Compound	Symmetry	Case	measured	Theory	Result
chalcopyrite AgGaS2	I-42d	temperature: 300	standard entropy 145.1 J/(mol K) (298 K, EMF)	self-consistent phonons (a learned potential corrected by r²SCAN, on DFT's structure as the potential relaxed it when warm)	vibrational free energy at room temperature from SCPH with an r2SCAN-corrected potential -21.4 meV per atom; vibrational entropy at room temperature from SCPH with an r2SCAN-corrected machine-learning potential 136.0 J/(mol K); lowest temperature of dynamical stability from SCPH with an r2SCAN-corrected MLIP 0.0 K; σ^A (300 K, SCPH, r2SCAN-corrected MLIP, no zero-point motion) 0.26
RhKSe2	R-3m, no. 166	temperature: 300	-	self-consistent phonons (a learned potential corrected by r²SCAN+rVV10, on DFT's structure as the potential relaxed it when warm)	vibrational free energy at room temperature from SCPH with an r2SCAN-corrected potential -23.4 meV per atom; vibrational entropy at room temperature from SCPH with an r2SCAN-corrected machine-learning potential 134.4 J/(mol K); lowest temperature of dynamical stability from SCPH with an r2SCAN-corrected MLIP 0.0 K; σ^A (300 K, SCPH, r2SCAN-corrected MLIP, no zero-point motion) 0.19
TcReTl2S4	P1, no. 1	temperature: 300	-	self-consistent phonons (a learned potential corrected by r²SCAN+rVV10, on DFT's structure as the potential relaxed it when warm)	vibrational free energy at room temperature from SCPH with an r2SCAN-corrected potential -23.2 meV per atom; vibrational entropy at room temperature from SCPH with an r2SCAN-corrected machine-learning potential 280.0 J/(mol K); σ^A (300 K, SCPH, r2SCAN-corrected MLIP, no zero-point motion) 0.18